Ba2TlPCl2 (P-6m2), (11-20) surface, 6.6 Å film; PBE0@PBE; CBM depth below vacuum: 1.92 eV
(110) ordered AgAlTe0.5Se1.5 surface (#5), Ag-terminated, with Se beneath, from the bulk band edges; HSE06; CBM depth below vacuum: 3.71 eV
(11-20) Ge2La6S14Zn surface (#143), La-terminated, with LaS beneath, from the bulk band edges; HSE06; CBM depth below vacuum: 1.98 eV
(20-1) Cr2MnSe4 surface (#12), Se-terminated, with Cr, Se and Mn beneath, from the bulk band edges; r²SCAN; CBM depth below vacuum: 4.69 eV
(110) O3RuSr surface (#8), Sr-terminated, with O and 2 O beneath, from the bulk band edges; HSE06; CBM depth below vacuum: 3.64 eV
(0001) Br9Nb2Rb3 surface (#194), Rb-terminated, with 3 Br beneath, from the bulk band edges; HSE06; CBM depth below vacuum: 3.67 eV
BaSb2F12 (P-1), (1-11) surface, ending in F over F and F, from the bulk band edges; HSE06; CBM depth below vacuum: 4.35 eV
(10-10) Cl3Pu surface (#176), Cl-terminated, with Cl and Pu beneath, from the bulk band edges; HSE06; CBM depth below vacuum: 4.45 eV
(100) cubic O7V2Zr surface (#205), O-terminated, with V beneath, from the bulk band edges; r²SCAN; CBM depth below vacuum: 6.19 eV
MgZnS2 (Pmc21), (100) surface, ending in MgS over ZnS, from the bulk band edges; HSE06; CBM depth below vacuum: 2.73 eV
(10-2) B2Fe2O5 surface (#2), O-terminated, with O and Fe2B2O beneath, from the bulk band edges; r2SCAN+U; CBM depth below vacuum: 2.03 eV
MnGeO3 (C2/c), (001) surface, 7.7 Å film; HISS (remark: not the ground state); CBM depth below vacuum: 3.92 eV